Simulation summary

1. La₂MnRu₂ in Immm: DFT (r2SCAN) mean Bader effective charge QB of La 1.21 e, mean Bader effective charge QB of Mn 0.26 e, mean Bader effective charge QB of Ru -1.34 e
2. Sr₂PdAu₄Ge₃ in P4̄m2: DFT (r2SCAN) mean Bader effective charge QB of Sr 1.46 e, mean Bader effective charge QB of Pd -0.30 e, mean Bader effective charge QB of Au -0.76 e, mean Bader effective charge QB of Ge 0.14 e
3. Cs₂VTeSe₂ in C2/m: r²SCAN+rVV10 mean Bader effective charge QB of Cs 0.79 e, mean Bader effective charge QB of V 1.31 e, mean Bader effective charge QB of Te -0.92 e, mean Bader effective charge QB of Se -0.99 e
4. Ba2Sr6Ca in C2/m: DFT (r2SCAN) mean Bader effective charge QB of Ba 0.31 e, mean Bader effective charge QB of Sr 0.14 e, mean Bader effective charge QB of Ca -1.47 e
5. ScZrGa₆ in P4/mmm: DFT (r2SCAN) mean Bader effective charge QB of Sc 1.40 e, mean Bader effective charge QB of Zr 1.29 e, mean Bader effective charge QB of Ga -0.45 e
6. Y₅Ir₂In₄ in Pbam: DFT (r2SCAN) mean Bader effective charge QB of Y 1.56 e, mean Bader effective charge QB of Ir -2.02 e, mean Bader effective charge QB of In -0.94 e
7. CsSbBrF3 in P-1: DFT (r2SCAN) mean Bader effective charge QB of Cs 0.92 e, mean Bader effective charge QB of Sb 2.06 e, mean Bader effective charge QB of Br -0.68 e, mean Bader effective charge QB of F -0.77 e
8. Ca₂Pt₄CuGe₃ in P4̄m2: DFT (r2SCAN) mean Bader effective charge QB of Ca 1.46 e, mean Bader effective charge QB of Pt -1.02 e, mean Bader effective charge QB of Cu 0.17 e, mean Bader effective charge QB of Ge 0.33 e